r²SCAN+rVV10 run on TlHgAsS3 (Cmce), (001) surface, ending in Tl over AsS2, from the bulk band edges finished: surface ionization energy = 4.78 eV
r2SCAN run on Li₂Rb₃F₆ (Fmmm, no. 69) finished: states at the Fermi level = 0.37 per eV per atom
r²SCAN+rVV10 run on R3̄m RbYS₂ (0001) on P4/nmm PbClF (001) finished: work of separation = 0.184 J/m², shortest distance across = 3.45 Å, interface dipole = -1.94 eV
r²SCAN+rVV10 run on NaPbIn2I6 (R3) finished: electrons per atom (filled shells, Pb 6s) = 2.0, band centre from the Fermi level (filled shells, Pb 6s) = -8.25 eV, electrons per atom (filled shells, Pb 6p) = 1.6, electrons per atom (filled shells, In 5s) = 1.7, band centre from the Fermi level (filled shells, In 5s) = -3.71 eV, electrons per atom (filled shells, In 5p) = 1.3